DFT results

| formula | space group | theory | incompressibility [GPa] |
|---|---|---|---|
| NdCuSe2 | P21/c | r2SCAN meta-GGA | 68 |
| tetragonal zirconium niobium vanadium nitride ZrNbV<sub>2</sub>N<sub>4</sub> | P4/mmm | PET-OMat-S (machine-learned potential) | 256 |
| tetragonal Ta-Pt compound TaPt | P4/mmm | PET-OMAD-S (machine-learned potential) | 236 |
| trigonal iron chromium iridium oxide FeCrIrO<sub>6</sub> | P-31c | r2SCAN+U | 189 |